Simulation summary

According to r2SCAN, CrMgSr₂N₄ (Pmmn, #59) has a magnitude of the Mg quadrupole coupling constant of 5.66 MHz, a position of the highest-frequency peak in the magnesium NQR spectrum of 1.69 MHz, a principal EFG component V_zz at the Cr site of -3.74 ×10²¹ V/m², a η_Q(Cr) of 0.03, a magnitude of the Cr quadrupole coupling constant of 13.6 MHz and a position of the highest-frequency peak in the chromium NQR spectrum of 6.78 MHz.
According to r2SCAN, Sn₄Ir₃NiSr₂ (P4̄m2, #115) has a magnitude of the Ni quadrupole coupling constant of 5.38 MHz and a position of the highest-frequency peak in the nickel NQR spectrum of 2.69 MHz.
According to r2SCAN+rVV10, CsMnSb (P4/nmm) has a magnitude of the Mn quadrupole coupling constant of 14.4 MHz, a position of the highest-frequency peak in the manganese NQR spectrum of 4.33 MHz, a principal EFG component V_zz at the Sb site of -1.12 ×10²¹ V/m², a η_Q(Sb) of 0.00, a magnitude of the Sb quadrupole coupling constant of 14.7 MHz and a position of the highest-frequency peak in the antimony NQR spectrum of 4.41 MHz.
At the r2SCAN+rVV10 level, NaH₃S (Pmc2₁, #26) shows a magnitude of the S quadrupole coupling constant of 30.9 MHz and a position of the highest-frequency peak in the sulfur NQR spectrum of 15.5 MHz.
According to r2SCAN, GaMo₈Nb₂ (C2/m, #12) has a magnitude of the Ga quadrupole coupling constant of 8.30 MHz and a position of the highest-frequency peak in the gallium NQR spectrum of 4.17 MHz.
At the r2SCAN level, AgAcOS (P4/nmm, #129) shows a magnitude of the O quadrupole coupling constant of 0.377 MHz, a position of the highest-frequency peak in the oxygen NQR spectrum of 0.113 MHz, a principal EFG component V_zz at the S site of 2.50 ×10²¹ V/m², a η_Q(S) of 0.00, a magnitude of the S quadrupole coupling constant of 4.20 MHz and a position of the highest-frequency peak in the sulfur NQR spectrum of 2.10 MHz.
At the r2SCAN level, Sc₃ON₂ (Immm, #71) shows a magnitude of the N quadrupole coupling constant of 0.125 MHz and a position of the highest-frequency peak in the nitrogen NQR spectrum of 0.119 MHz.
At the r2SCAN+U+rVV10 level, TiSrCsI₆ (P1, #1) shows a magnitude of the Sr quadrupole coupling constant of 13.6 MHz, a position of the highest-frequency peak in the strontium NQR spectrum of 2.26 MHz, a principal EFG component V_zz at the Ti site of 7.86 ×10²¹ V/m², a η_Q(Ti) of 0.05, a magnitude of the Ti quadrupole coupling constant of 46.9 MHz and a position of the highest-frequency peak in the titanium NQR spectrum of 10.1 MHz.
According to r2SCAN+rVV10, C10H10N2S6Zn (C2/c) has a magnitude of the Zn quadrupole coupling constant of 6.79 MHz and a position of the highest-frequency peak in the zinc NQR spectrum of 2.03 MHz.
According to r2SCAN, Al₂In₃F₉ (R3̄c, #167) has a magnitude of the Al quadrupole coupling constant of 1.71 MHz and a position of the highest-frequency peak in the aluminum NQR spectrum of 0.513 MHz.
At the r2SCAN level, HfCuP2 (P4/nmm) shows a magnitude of the Cu quadrupole coupling constant of 3.22 MHz and a position of the highest-frequency peak in the copper NQR spectrum of 1.61 MHz.
According to r2SCAN, Ir₂NiTa (P4/mmm, #123) has a magnitude of the Ni quadrupole coupling constant of 0.364 MHz and a position of the highest-frequency peak in the nickel NQR spectrum of 0.182 MHz.
At the r2SCAN level, Y(CN2)F (Cmcm) shows a magnitude of the N quadrupole coupling constant of 0.698 MHz, a position of the highest-frequency peak in the nitrogen NQR spectrum of 0.585 MHz, a principal EFG component V_zz at the F site of -5.56 ×10²¹ V/m² and a η_Q(F) of 0.10.
At the r2SCAN level, Pd₄TiLa₂Sb₃ (P4̄m2, #115) shows a magnitude of the Ti quadrupole coupling constant of 3.47 MHz and a position of the highest-frequency peak in the titanium NQR spectrum of 0.744 MHz.
According to r2SCAN+rVV10, C₂₄H₁₆Cl₂Cu₂N₂O₂ (P1̄, #2) has a magnitude of the Cu quadrupole coupling constant of 46.4 MHz, a position of the highest-frequency peak in the copper NQR spectrum of 25.4 MHz, a principal EFG component V_zz at the O site of 13.7 ×10²¹ V/m², a η_Q(O) of 0.15, a magnitude of the O quadrupole coupling constant of 8.46 MHz and a position of the highest-frequency peak in the oxygen NQR spectrum of 2.53 MHz.
At the r2SCAN level, RhInMgO₄ (P4₁22, #91) shows a magnitude of the In quadrupole coupling constant of 68.5 MHz, a position of the highest-frequency peak in the indium NQR spectrum of 10.9 MHz, a principal EFG component V_zz at the Rh site of 1.52 ×10²¹ V/m² and a η_Q(Rh) of 0.54.
According to r2SCAN+U, FeSr₃NaO₆ (R3̄c, #167) has a magnitude of the O quadrupole coupling constant of 6.83 MHz and a position of the highest-frequency peak in the oxygen NQR spectrum of 2.05 MHz.
At the r2SCAN level, VScGe (I4/mmm, #139) shows a magnitude of the V quadrupole coupling constant of 0.505 MHz, a position of the highest-frequency peak in the vanadium NQR spectrum of 0.108 MHz, a principal EFG component V_zz at the Ge site of -0.05 ×10²¹ V/m², a η_Q(Ge) of 0.00, a magnitude of the Ge quadrupole coupling constant of 0.222 MHz and a position of the highest-frequency peak in the germanium NQR spectrum of 0.037 MHz.
According to r2SCAN, Ir₄ScGe₂ (P4₂/mnm, #136) has a magnitude of the Ge quadrupole coupling constant of 34.7 MHz and a position of the highest-frequency peak in the germanium NQR spectrum of 5.68 MHz.
According to r2SCAN+rVV10, GaLaSb₂ (C222₁, #20) has a magnitude of the Ga quadrupole coupling constant of 26.2 MHz and a position of the highest-frequency peak in the gallium NQR spectrum of 13.2 MHz.
According to r2SCAN, Ti₆Ge₂Sb (P6̄2m, #189) has a magnitude of the Sb quadrupole coupling constant of 85.4 MHz and a position of the highest-frequency peak in the antimony NQR spectrum of 25.6 MHz.
According to r2SCAN, InPt₂Sr₂ (C2/c, #15) has a magnitude of the In quadrupole coupling constant of 113 MHz and a position of the highest-frequency peak in the indium NQR spectrum of 18.8 MHz.
At the r2SCAN level, NiRu2Ga3 (Cmmm) shows a magnitude of the Ru quadrupole coupling constant of 1.64 MHz and a position of the highest-frequency peak in the ruthenium NQR spectrum of 0.439 MHz.
At the r2SCAN level, UNiKS₃ (Cmcm, #63) shows a magnitude of the Ni quadrupole coupling constant of 18.9 MHz and a position of the highest-frequency peak in the nickel NQR spectrum of 9.98 MHz.